- Ti4PtPd (P4/mmm, tetragonal): DFT (PBEsol) electronic DOS in a window of about ±0.2 eV centered on the Fermi energy 0.600 states/eV per atom, Voigt–Reuss–Hill shear modulus 75.60 GPa, Young's modulus E in the Hill approximation 196.8 GPa, stiffness matrix element C11 253.2 GPa, stiffness matrix element C12 125.6 GPa, stiffness matrix element C13 130.7 GPa
- K3Sr3AlP4 (P63mc, hexagonal): r2SCAN+rVV10 E above hull 0.0 meV per atom, cohesive energy (E_coh) 3.39 eV atom⁻¹, ρ 2.81 g/cc
- V4CAs2 (Pbam, orthorhombic): r2SCAN meta-GGA elastic stiffness constant C44 94.5 GPa, elastic stiffness constant C55 139 GPa, elastic stiffness constant C66 125 GPa
- SrGe4O9 (P321, trigonal), temp. 600 K: r2SCAN meta-GGA phonon frequency below which 50% of the heat is carried 121 cm-1, phonon frequency below which 90% of the heat is carried 383 cm-1
- CdPb4S4Se (R3m): DFT (PBEsol) electron band mass 0.14 m₀
- BaAc2MnS5 (I4/mcm, tetragonal): r2SCAN+SOC magnetocrystalline anisotropy energy per unit volume 0.17 MJ/m³, MAE 0.24 meV per magnetic atom
- Sr2(CN2)Br2 (C2/m, monoclinic): r2SCAN meta-GGA formation energy -1.63 eV atom⁻¹
- Sr13Mn8O30 (P-1, triclinic): HSE06 hybrid DFT magnitude of the largest Mn magnetic moment within atomic spheres 2.53 μB, magnitude of the largest O magnetic moment within atomic spheres 0.52 μB
- MgTiPd4Zn2 (P4/mmm): r2SCAN meta-GGA reflectance at a wavelength of 450 nm 49 %, reflectance at a wavelength of 550 nm 59 %, reflectance at a wavelength of 633 nm 53 %, reflectance at a wavelength of 650 nm 53 %
- ZrNbB4 (Pmmm), 1 + 1 superlattice: r2SCAN meta-GGA electronic DOS in a window of about ±0.4 eV centered on the Fermi energy 0.249 states/eV per atom, directionally averaged bare plasma frequency 6.447 eV, ⟨ρλ⟩ (orientational average) 9.993 10⁻¹⁶ Ω m²
- Mg4NiAu3 (P4/mmm): r2SCAN meta-GGA perceptual lightness L* 91, CIE a* 0.00, b* 0.00, C* value in CIELAB color space 0.00
- non-crystalline S19Sb49Te32: r2SCAN+rVV10 (remark: a learned potential made the glass) mass density 5.48 g/cc
- BaPtCuZn (R3m, rhombohedral): AM05 formation energy -0.38 eV atom⁻¹
- WNi3P5 (P4/mmm, tetragonal): r2SCAN+rVV10 magnetic moment 0.00 Bohr magnetons per atom
- Ca6Al7O16 (I-43d): r2SCAN meta-GGA D(E_F) 0.075 per eV per atom
- Au2O(SeO3)2 (Pba2, orthorhombic), temp. 300 K: r2SCAN+rVV10 a-axis κ_ph within one 100 nm crystallite 3.2 W/m-K, lattice thermal conductivity κ_L of an individual 100 nm crystallite along the b axis 2.9 W/m-K, κ_L along c in a single 100 nm grain 1.0 W/m-K
- Cd3HgSeS3 (P1, triclinic): r2SCAN meta-GGA harmonic mean of the directional hole effective masses 0.247 m₀, E − E(Amm2 ordering) 2.169 meV per atom
- Na3Ca2BiO6 (Fddd, orthorhombic): r2SCAN meta-GGA rms displacement of Na along the a axis at 298 K 0.101 Å, square root of the b-axis mean-square displacement of Na at 298 K 0.123 Å, rms displacement of Na along c at 298 K 0.104 Å, rms displacement of Ca along the a axis at 298 K 0.080 Å, square root of the b-axis mean-square displacement of Ca at 298 K 0.077 Å, rms displacement of Ca along c at 298 K 0.073 Å
- non-crystalline Al0.37Si0.33B0.3OxNy (N/(N+O) = 0.24): r2SCAN+rVV10 (remark: a learned potential made the glass) site-averaged Al Born charge 2.80 e, site-averaged B Born charge 2.08 e, site-averaged N Born charge -2.04 e, site-averaged O Born charge -1.76 e, site-averaged Si Born charge 3.19 e
- Hf4GaC2Se (P-6m2, hexagonal): r2SCAN meta-GGA atomic volume 16.0 Å3/atom
- alpha-Si3N4 (P31c), B on Si's site, site 6c at 0.09 0.83 0.29, in the growth that favours it most: r2SCAN with HSE06 band edges formation energy (charge 0, Fermi level at VBM) 3.00 eV, formation energy (charge -1, Fermi level at VBM) 4.27 eV
- HfZr2Co (Cmcm, orthorhombic): r2SCAN meta-GGA resistivity–mean free path product along the worst axis 52.9 ×10⁻¹⁶ Ω m²
- CaZn2N2 (P-3m1, trigonal): r2SCAN+SOC a-axis electrical conductivity per relaxation time σ/τ of the undoped material at 600 K 8.5e-05 ×10¹⁸ per Ω m s, a-axis electrical conductivity per relaxation time σ/τ of the undoped material at 900 K 0.0060 ×10¹⁸ per Ω m s, intrinsic c-axis conductivity per unit relaxation time (σ_c/τ) at T = 600 K 7.5e-05 ×10¹⁸ per Ω m s, intrinsic c-axis conductivity per unit relaxation time (σ_c/τ) at T = 900 K 0.0055 ×10¹⁸ per Ω m s
- SrCuZn2Ga (Imm2, orthorhombic): r2SCAN meta-GGA per-atom electron population of the occupied Cu(3d) states 9.8, Cu 3d-band center vs. E_F (occupied states) -3.10 eV, per-atom electron population of the occupied Zn(3d) states 10, Zn 3d-band center vs. E_F (occupied states) -7.39 eV, per-atom electron population of the occupied Ga(4s) states 1.6, Ga 4s-band center vs. E_F (occupied states) -6.14 eV